Calculated properties

Crystal; Space group; Case; Theory; Remark; Result
VF5; Cc, No. 9; -; LDA+U; -; calculated direct gap E_g,dir 3.585 eV
AgTeO3; P21/m, No. 11; -; r2SCAN, of the electrons alone, at long wavelengths; -; "optical birefringence 0.134; RI 2.242"
La2Zn; Cmcm, No. 63; -; DFT-r2SCAN; -; bulk modulus 38 GPa
cubic Laves phase Co2Hf; -; -; revPBE; -; net magnetic moment μ 0.5 μB per atom
B4C; Cm, No. 8; Va_B⁰, site 2a at 0.69 0 0.81, B-rich; DFT-r2SCAN; -; "formation energy without structural relaxation 2.01 eV; change in total magnetic moment 1 Bohr magnetons"
AuGa deposited on AlN(000-1); -; -; r2SCAN with HSE06 band edges; this method failed its lab check; "Φ_Bn 2.76 eV; Φ_Bp 2.85 eV"
SnPd4Mg; C2/m, No. 12; -; DFT-r2SCAN; -; mean atomic volume 16 Å³/atom
GaFe2YC; Cmcm, No. 63; -; DFT-r2SCAN; -; bulk modulus 126 GPa
In0.25Al0.75As0.4375Sb0.5625/AlSb on Al0.4375Ga0.5625Sb(001); -; -; HSE06 + spin-orbit coupling; -; "conduction band discontinuity ΔE_c (positive if higher in AlSb) 0.240 eV; valence band discontinuity ΔE_v (positive if higher in In0.25Al0.75As0.4375Sb0.5625) -0.075 eV; calculated E_g(In0.25Al0.75As0.4375Sb0.5625) 1.329 eV; calculated E_g(AlSb) 1.494 eV"
CuLuO2; P63/mmc, No. 194; -; PET-OMAD-S (machine-learned potential); -; lowest ω_opt(Γ) (< 0 if imaginary) 28.39 cm^-1
TaHf3B4; Pm, No. 6; -; DFT-r2SCAN; -; N(E_F) 0.34 per eV per atom
Cu2Pt4Mg2B; I4/mmm, No. 139; -; DFT-r2SCAN; -; mean atomic volume 14 Å³/atom
Ti3C2N; I4/mmm, No. 139; -; DFT-PBEsol; -; E_form -1.3 eV per atom
V2GdO4; Fddd, No. 70; -; r2SCAN+U; -; mean atomic volume 12 Å³/atom
CsNa2Cl3·2H2O; C2/c, No. 15; mobile holes (h⁺); r2SCAN + spin-orbit coupling; -; "Seebeck coefficient α for a doping density of 1e+18/cm³ at 900 K 780 uV/K; Seebeck coefficient α for a doping density of 1e+19/cm³ at 900 K 582 uV/K; Seebeck coefficient α for a doping density of 1e+20/cm³ at 900 K 383 uV/K; Seebeck coefficient α for a doping density of 1e+21/cm³ at 900 K 179 uV/K"
LaTi4N6; Cmcm; -; DFT-r2SCAN; -; "L* (CIELAB colour) 66; CIELAB red-green coordinate a* -3; yellowness (b*) -6; C*_ab 7"
Be2MgTe3; Cc, No. 9; B_Be (site 1 of 2), 1 in 12; DFT-HSE06; -; substitutional energy 3.7 eV
HfZn2O4; C2/m, No. 12; electron transport; HSE06 + spin-orbit coupling; -; "Seebeck coefficient α for a doping density of 1e+18/cm³ at 300 K -367 uV/K; Seebeck coefficient α for a doping density of 1e+19/cm³ at 300 K -180 uV/K; Seebeck coefficient α for a doping density of 1e+20/cm³ at 300 K -53 uV/K"
Tl3Y(PO4)2; P-3m1; -; DFT-r2SCAN; -; conduction-band effective mass 0.67 m0
Ca2Ni5B4; C2/m; -; DFT-r2SCAN; -; "shear modulus 70.8 GPa; Young's modulus 181 GPa; negative ratio of transverse to axial strain 0.28; ρ_calc 5.28 g/cc; bulk modulus 138 GPa; universal elastic anisotropy (A_U) 0.84"
BiLi6NaO6; R-3m, No. 166; -; DFT-HSE06; -; "calculated E_g^dir 3.20 eV; calculated E_g (with SOC) 3.06 eV; calculated direct band gap with SOC 3.23 eV"
Am6TeO12; R-3, No. 148; -; DFT-r2SCAN; -; "mean Bader effective charge Q_B of Am 2.06 e; mean Bader effective charge Q_B of Te 3.32 e; mean Bader effective charge Q_B of O -1.31 e"
Li3MgNiCrMo2O8; C222; -; r2SCAN+U; -; ρ_calc 5.21 g/cc
K3InNp2O9; P-3m1; -; r2SCAN shifted to the HSE06 gap; -; "ordinary index n_o at 589 nm (E ⊥ c) 2.18; refractive index for 589 nm light polarised parallel to the c-axis 2.19"
Ti8C3N4; C2/m, No. 12; -; the RPA on formation and cohesion (on r2SCAN's orbitals); -; cohesive energy in the random-phase approximation 6.52 eV per atom
Y2SrF8; C2/m, No. 12; -1.5% uniaxial strain along [001]; DFT-r2SCAN; -; "ΔE vs. the undeformed cell 1.337 meV per atom; uniaxial tensile stress (negative in compression) -2.183 GPa"
C18H14N2O3; P-1, No. 2; -; r2SCAN+rVV10; -; mean atomic volume 9 Å³/atom
Ti2FeRh; P4/mmm; -; r2SCAN + spin-orbit coupling; -; spin part of the magnetisation 0.14 T
CoNi2ZnN; P4/mmm; -; r2SCAN + spin-orbit coupling; -; spin part of the magnetisation 0.40 T
LuSi deposited on Si(110), with Y segregated at the interface; -; -; r2SCAN with HSE06 band edges; this method failed its lab check; "Φ_Bn 0.35 eV; Φ_Bp 0.77 eV"
Al9KO14; P21/c, No. 14; -; DFT-r2SCAN; -; C46 8.2 GPa
HgCuK2SiAs3; Pm, No. 6; (010) surface; r2SCAN+rVV10; may be polar; surface energy 0.6 J m-2